Calculations on Y2B3C (Pmm2) with r2SCAN yield an avg. Im ε_inter for λ from 800 to 2500 nm of 12. Calculations on CrCuAl2 (P4/mmm) with r2SCAN yield an avg. Im ε_inter for λ from 800 to 2500 nm of 30. Calculations on Ba2RhSbN (P4/mmm) with r2SCAN+rVV10 yield an avg. Im ε_inter for λ from 800 to 2500 nm of 11. With r2SCAN, we obtain for TaPd5Zn (P4/mmm) an avg. Im ε_inter for λ from 800 to 2500 nm of 11. Calculations on Sr2IrPtSn4 (Amm2) with r2SCAN yield an avg. Im ε_inter for λ from 800 to 2500 nm of 23. With r2SCAN+rVV10, we obtain for Zr3Te4 (P6_3/m) an avg. Im ε_inter for λ from 800 to 2500 nm of 24. With r2SCAN, we obtain for Pd5AgAs2 (Immm) an avg. Im ε_inter for λ from 800 to 2500 nm of 45. With r2SCAN, we obtain for HfPd6Cu (P4/mmm) an avg. Im ε_inter for λ from 800 to 2500 nm of 34. Calculations on Pd5Au2Al (I4/mmm) with r2SCAN yield an avg. Im ε_inter for λ from 800 to 2500 nm of 54. With r2SCAN, we obtain for V2C (P-3m1) an avg. Im ε_inter for λ from 800 to 2500 nm of 44. With r2SCAN, we obtain for NdTiGe (P4/nmm) an avg. Im ε_inter for λ from 800 to 2500 nm of 17. With r2SCAN, we obtain for CrRh2Ir5 (I4/mmm) an avg. Im ε_inter for λ from 800 to 2500 nm of 73. With r2SCAN, we obtain for HfZrSnC (P-3m1) an avg. Im ε_inter for λ from 800 to 2500 nm of 22. With r2SCAN, we obtain for Rh2GeAs (Pmn21) an avg. Im ε_inter for λ from 800 to 2500 nm of 12. Calculations on BaMg2PdZn (P4/mmm) with r2SCAN yield an avg. Im ε_inter for λ from 800 to 2500 nm of 11. Calculations on ZrAl (P4/mmm) with r2SCAN yield an avg. Im ε_inter for λ from 800 to 2500 nm of 23. Calculations on Pt9Sn2Ge (P4/mmm) with r2SCAN yield an avg. Im ε_inter for λ from 800 to 2500 nm of 18. With r2SCAN, we obtain for Hf3RhAu2Al3 (P-62m) an avg. Im ε_inter for λ from 800 to 2500 nm of 31. Calculations on Mo2RuB2 (Pnnm) with r2SCAN yield an avg. Im ε_inter for λ from 800 to 2500 nm of 58. With r2SCAN, we obtain for MgPtAg (C2/m) an avg. Im ε_inter for λ from 800 to 2500 nm of 25. With r2SCAN, we obtain for ScTiRuRh (P4mm) an avg. Im ε_inter for λ from 800 to 2500 nm of 43. With r2SCAN, we obtain for NbRhZn (P6_3/mmc) an avg. Im ε_inter for λ from 800 to 2500 nm of 32. With r2SCAN, we obtain for Ti2RhPd2 (Cmcm) an avg. Im ε_inter for λ from 800 to 2500 nm of 25. Calculations on Rh4Ge3As (Pm) with r2SCAN yield an avg. Im ε_inter for λ from 800 to 2500 nm of 12.